Simulation summary

According to r²SCAN+U, neutral Va_F in CrF2 (chromium difluoride) in P21/c, monoclinic (F-rich) has a change in total magnetic moment of 1 μB.
According to r²SCAN+rVV10, a neutral Mg vacancy in Mg4TeSe2S in P-4m2 (site 2g at 0 0.5 0.15, Mg-rich) has a change in total magnetic moment of 0.0 μB.
According to r²SCAN+rVV10, neutral Va_Sn in chalcopyrite zinc tin arsenide (Sn-rich) (remark: ends as As on Sn's site beside a vacancy of As) has a change in total magnetic moment of 0.0 μB.
At the r²SCAN+U level, neutral Va_La in NaLaFeWO6 in P21, monoclinic (La-rich) shows a change in total magnetic moment of 1 μB.
According to r²SCAN+U, neutral Va_O in Magnéli phase Ti9O17 (2i site at (0.13, 0.29, 0.04), O-rich conditions) has a change in total magnetic moment of 0.0 μB.
According to r²SCAN+U, neutral Va_V in chromium vanadium molybdenum oxide CrVMoO7 in P-1, triclinic (V-rich) has a change in total magnetic moment of 1 μB.
According to r2SCAN, neutral Va_Ge in Ge(TeO3)2 in P21/c, monoclinic (Ge-rich) has a change in total magnetic moment of 0.0 μB.
According to r2SCAN, a neutral Te vacancy in Al2CTe in I-42d (Te-rich) has a change in total magnetic moment of 0.0 μB.
According to r²SCAN+U, neutral Va_La in LTO La2NiO4 (La-rich) has a change in total magnetic moment of 1 μB.
At the r²SCAN+U level, neutral Va_O in magnesium nickel oxide Mg3NiO4 in Pm-3m, cubic (3d site (0.5, 0, 0), under O-rich conditions) shows a change in total magnetic moment of 0.0 μB.
According to r²SCAN+U, neutral Va_O in quadruple perovskite YMn3Al4O12 (O-rich) has a change in total magnetic moment of 0.0 μB.
According to r²SCAN+rVV10, neutral Va_Mg in magnesium cadmium sulfide MgCd4S5 in R3m, rhombohedral (Mg-rich) has a change in total magnetic moment of 0.0 μB.